First-principles data

With r2SCAN+rVV10, we obtain for Fd-3m ZnGa2O4(100) on Cmcm Sr3Sn2O7(100) an interfacial work of separation of 1.59 J/m², a shortest nearest-neighbor distance across the interface of 1.83 Å and an interface dipole of 0.93 eV.
With HSE06, we obtain for PtMnPbO6 [P-31c] a calculated band gap of 1.1 eV.
With r2SCAN+rVV10, we obtain for MnSrSb2 [P4/nmm] a 450 nm reflectance of 34 %, a 550 nm reflectance of 32 %, a 633 nm reflectance of 35 % and a 650 nm reflectance of 37 %.
With r2SCAN shifted to the HSE06 gap, we obtain for BiZn2SbO6 [R3] an absorption threshold for vertical transitions at α = 1 μm⁻¹ of 3.95 eV, a calculated E_onset − E_g of 0.40 eV, an absorption threshold for vertical transitions at α = 10 μm⁻¹ of 4.41 eV, a direct absorption coefficient at 589 nm of 0.00 per μm and a photovoltaic efficiency limit of a 0.5 μm film from direct optical transitions of 0.0 %.
Calculations on Cr6CN2 [P-31m] with r2SCAN yield a Fermi-level density of states of 0.37 per eV per atom.
Calculations on AuAsO4 [C2/c] with r2SCAN+SOC yield a r2SCAN gap with SOC of 2.38 eV.
Calculations on CoRh2Si [I4/mmm] with PBEsol yield a lowest zone-centre optic mode frequency (negative when imaginary) of 111.0 cm⁻¹.
Calculations on Cl_O in WLu6O12 [R-3] (at (0.03, 0.18, 0.89), Wyckoff 18f) with r2SCAN with HSE06 band edges (remark: further charges may be stable) yield a transition level ε(+1/0) measured from the VBM of 3.51 eV.
With HSE06+SOC, we obtain for negative charge carriers (e⁻) in ordered Hf0.5Zr0.5GeO4 [I-4m2] a S at carrier concentration 1e+18 cm⁻³ and T = 900 K of -576 uV/K, a S at carrier concentration 1e+19 cm⁻³ and T = 900 K of -380 uV/K, a S at carrier concentration 1e+20 cm⁻³ and T = 900 K of -200 uV/K and a S at carrier concentration 1e+21 cm⁻³ and T = 900 K of -102 uV/K.
With r2SCAN, we obtain for Li3PuTi2S6 [C2/m] a magnetic moment of 0.0 Bohr magnetons per atom.
Calculations on Mo7VBa24O48 [P1] with r2SCAN (remark: the magnetic order is undecided) yield a largest site-resolved magnetic moment of 0.50 μ_B, a volume magnetization μ_0M of 0.01 T and an energy gain of the FM state over the most stable alternative spin configuration of 0.0 meV per magnetic atom.
Calculations on C7H11MnN2O4P [P21] with r2SCAN+rVV10 yield an effective electron mass in the a direction of 7.9 m0 and a conduction-band effective mass along b of 13 m0.
Calculations on K2Li2ThO4 [C2/m] (-0.75% biaxial strain in the (001) plane) with r2SCAN (remark: without LO-TO splitting) yield a highest phonon wavenumber at q = 0 (without LO–TO splitting) of 570 cm⁻¹.
Calculations on La3TcO9B [P63] with HSE06 yield a calculated band gap of 2.5 eV.
With r2SCAN, we obtain for Mg2ZrAg2Ga2 [C2/m] (remark: doubtful: two programs disagree under PBEsol) a 589 nm extinction coefficient of 2.511.
Calculations on TiLuSi [P4/nmm] with r2SCAN yield a 450 nm reflectance of 52 %, a 550 nm reflectance of 49 %, a 633 nm reflectance of 46 % and a 650 nm reflectance of 44 %.
Calculations on SrCa2Se3 [P-3m1] with r2SCAN+rVV10 yield a phonon cut-off frequency ν_max of 259 cm⁻¹, a highest longitudinal-optic mode frequency at the Brillouin zone centre of 259 cm⁻¹, a mean vibrational frequency of 143 cm⁻¹, a Debye temperature from the mean lattice vibrational frequency of 274 K, a largest gap in the phonon spectrum of 0 cm⁻¹ and an E_ZPE of 26.5 meV per atom.
Calculations on Fe3Y2Si4 [Ibam] with r2SCAN yield a largest site-resolved magnetic moment of 1.59 μ_B, a volume magnetization μ_0M of 0.05 T, a magnitude of the spin polarization at the Fermi level of 7 % and an energy gain of the FM state over the most stable alternative spin configuration of -37 meV per magnetic atom.
With r2SCAN with HSE06 band edges, we obtain for interstitial Zr in Ba4Zr3O10 [I4/mmm] a zero-phonon transition energy for hole capture by the q = +3 defect of 4.14 eV, a relaxation energy E_rel (hole capture, initial charge +3) of 1.24 eV, a mean phonon energy of the q → q + 1 hole-capture transition with q = +3 of 58 meV, a Huang–Rhys factor (lower bound) for hole capture in the +3 charge state of 21.5, a ΔE_b (classical, nonradiative hole capture, q = +3) of 1.70 eV and an emission peak energy for radiative hole capture in charge state +3 of 2.90 eV.
With r2SCAN+rVV10, we obtain for trigonal MgCl2(0001) deposited on rhombohedral SbI3(0001) an interfacial work of separation of 0.159 J/m², a shortest nearest-neighbor distance across the interface of 3.72 Å and an interface dipole of -0.0191 eV.
Calculations on Rb2FeGeF6 [Immm] with r2SCAN+U yield a Rb 4p orbital occupancy per atom of 6.0, a DOS-weighted average of E − E_VBM over occupied Rb 4p states of -10.52 eV, a Fe 3d orbital occupancy per atom of 6.1, a DOS-weighted average of E − E_VBM over occupied Fe 3d states of -3.31 eV, a Ge 4s orbital occupancy per atom of 1.8 and a DOS-weighted average of E − E_VBM over occupied Ge 4s states of -5.54 eV.
With r2SCAN+U, we obtain for FeNiHTeO6 [P1] a shear elastic modulus of 72 GPa and a Young's modulus of 185 GPa.
With HSE06, we obtain for epsilon-SnCu3 [Cmcm] a formation energy per atom of -0.1 eV/atom. In experiments on SnCu3 (ε), the formation enthalpy is -0.081 eV/atom (298 K).
Calculations on Ti4CoRh3 [P4/mmm] with r2SCAN yield a ρλ product along the least favorable axis of 18.3 ×10⁻¹⁶ Ω m² and a current spin polarization of 7 %.